formula; space group; method; result
TaI3Br; C2/m; r2SCAN+rVV10; "cell volume (Z = 4) 692.8 Å³; volume per atom 34.64 Å³"
zinc gallium indium oxide (Zn2Ga3InO8); R-3m, No. 166; SevenNet-0 (machine-learned potential); "cell volume (hexagonal axes) 480.6 Å³; number of formula units Z 3"
ScAlPAs; Pmm2; PBEsol; "cell volume 96.32 Å³; number of formula units Z 1"
indium monosulfide (InS); R-3m, No. 166; rev-vdW-DF2; "cell volume (hexagonal axes, 12 atoms) 321.2 Å³; volume per atom 26.77 Å³"
strontium nickel iodide (Sr6NiI10); P-1, No. 2; r2SCAN; cell volume (Z = 1) 778.8 Å³
magnesium yttrium iridium silicide (Mg3Y3IrSi2); P-62m, No. 189; GAM; "cell volume (Z = 1) 186.3 Å³; volume per atom 20.71 Å³"
lithium vanadium telluride (LiVTe2); P63/mmc, No. 194; r2SCAN; "cell volume 173.8 Å³; number of formula units Z 2"
LiFe(AsO4)(OH); P-1; r2SCAN+U; "cell volume 187.7 Å³; number of atoms in the cell 18"